Simulation summary

CaMg2 (Fd-3m) / DFT (r2SCAN) / orientationally averaged coefficient of linear thermal expansion α_L at 300 K from fully quasiharmonic r²SCAN calculations 21.2 ×10⁻⁶ K⁻¹ / absolute ratio of negative- to positive-Grüneisen mode contributions to thermal expansion at 300 K, calculated with r²SCAN 0.00 %